First-principles data

According to r2SCAN with HSE06 band edges, Cl substituting for O (Cl_O) in brannerite-type MgV₂O₆ (site 4i at 0.35 0 0.89, in the growth that favours it most) has a formation energy with Fermi level in mid gap of 0.79 eV.
According to r2SCAN with HSE06 band edges, a Mg-on-Cu antisite defect (Mg_Cu) in wurtzite-stannite Cu₂MgSiSe₄ (in the growth that favours it most) (remark: further charges may be stable) has a formation energy with Fermi level in mid gap of 0.96 eV.
At the r2SCAN with HSE06 band edges level, Fe substituting for Mo (Fe_Mo) in triclinic Ag₂Mo₂O₇ (site 2i at 0.33 0.32 0.75, in equilibrium with the phases into which the crystal would decompose) shows a formation energy with Fermi level in mid gap of 2.07 eV.
According to r2SCAN with HSE06 band edges, Ni substituting for Ta (Ni_Ta) in KNaSmTaO₅ (P4/nmm) (in the growth that favours it most) (remark: further charges may be stable) has a formation energy with Fermi level in mid gap of 0.83 eV.
According to r2SCAN with HSE06 band edges, Mg substituting for Al (Mg_Al) in copper zinc aluminum selenide CuZn₂AlSe₄ (I-42m) (in the growth that favours it most) has a formation energy with Fermi level in mid gap of 0.14 eV.
At the r2SCAN with HSE06 band edges level, a Ge-on-Cu antisite defect (Ge_Cu) in CuGeAsS (R3m) (in the growth that favours it most) (remark: further charges may be stable) shows a formation energy with Fermi level in mid gap of 1.77 eV.
At the r2SCAN with HSE06 band edges level, a vacant Zn site (Va_Zn) in ZnSe₂O₅ (Pbcn) (in equilibrium with the phases into which the crystal would decompose) shows a formation energy with Fermi level in mid gap of 0.73 eV.
According to r2SCAN+rVV10 with HSE06 band edges, a Se-on-Cd antisite defect (Se_Cd) in ordered Cd₀.₂₅Zn₀.₇₅Se (P-4m2) (in the growth that favours it most) has a formation energy with Fermi level in mid gap of 1.40 eV.